NiPt2Au9 in C2/m, no. 12, (001) plane strained biaxially by -1.5% / EAM (force field) / strain energy per atom 5.257 meV/atom / avg. in-plane stress (+ = tension) -3.654 GPa
Mg2STe in P3m1, no. 156, -2% axial strain in the [0001] direction / LDA / strain energy per atom 1.603 meV/atom / uniaxial tensile stress (negative in compression) -0.911 GPa
Al2NP in R3m, no. 160, (0001) plane strained biaxially by -4.5% / LDA / strain energy per atom 38.54 meV/atom / avg. in-plane stress (+ = tension) -9.332 GPa
ScTa6Nb2 in P-3m1, no. 164, -2% axial strain in the [11-20] direction / PET-OMat-S (machine-learned potential) / strain energy per atom 2.460 meV/atom / uniaxial tensile stress (negative in compression) -2.094 GPa
barium trisulfide (BaS3) in P-421m, no. 113, (001) plane strained biaxially by +1.5% / LDA / strain energy per atom 2.386 meV/atom / avg. in-plane stress (+ = tension) 1.329 GPa
aluminum nitride (AlN) in F-43m, no. 216, under biaxial strain of +2% in the (001) plane, other dimensions fixed / PBEsol / strain energy per atom 11.10 meV/atom / avg. in-plane stress (+ = tension) 8.233 GPa
GaAl2P3 in P3m1, no. 156, (0001) plane strained biaxially by -1.2% / PBEsol / strain energy per atom 3.655 meV/atom / avg. in-plane stress (+ = tension) -2.366 GPa
hexagonal cadmium sulfide, +2% axial strain in the [0001] direction / SCAN / strain energy per atom 2.108 meV/atom / uniaxial tensile stress (negative in compression) 1.393 GPa
Cs2AuBi in Cmcm, -1.5% biaxial strain in the (001) plane / PET-OMat-S (machine-learned potential) / strain energy per atom 1.086 meV/atom / avg. in-plane stress (+ = tension) -0.311 GPa
CdZn3Te4 in R3m, no. 160, +4.5% axial strain in the [11-20] direction / PBEsol / strain energy per atom 9.597 meV/atom / uniaxial tensile stress (negative in compression) 2.283 GPa
CoSn2 in I4/mcm, +3% uniaxial strain along [110], other dimensions held / CHGNet 0.3.0 (machine-learned potential) / strain energy per atom 4.793 meV/atom / uniaxial tensile stress (negative in compression) 2.599 GPa
UCdO4 in Cmmm, no. 65, ε = +2.4% along [001], all other strain components zero / BEEF-vdW / strain energy per atom 7.243 meV/atom / uniaxial tensile stress (negative in compression) 6.564 GPa